{"compound": "orthorhombic Mg4Ta2Pd3Pt3", "space_group": "No. 51", "system": "superlattice with a 2 + 2 repeat", "method": "HSE06", "density of states N(E) averaged over approximately EF ± 0.4 eV [states/eV per atom]": 0.349}